r2SCAN + spin-orbit coupling predicts that Na2GaVF8 (Cmmm) has a spin magnetisation of 0.15 T.

r2SCAN + spin-orbit coupling gives La2Mg4CoPt (Amm2) a spin magnetisation of 0.08 T.